Simulation summary

According to DFT (PBEsol), intermetallic TaCoMo (space group P3m1, #156) (remark: another spin order may be lower) has a magnetic moment of 2.09 μB per formula unit.
According to r2SCAN meta-GGA, the iron gold silicide Fe2Au5Si (space group Pbam, #55) (remark: not the ground state) has a magnetic moment of 6.44 μB per formula unit.
At the r²SCAN+U level, the magnesium zinc nickel oxide Mg24ZnNi7O32 (space group Pm-3m, #221) shows a magnetic moment of 2.00 μB per formula unit.
According to HSE06 hybrid DFT, LiMnSbO (space group Pmma) has a magnetic moment of 0.00 μB per formula unit.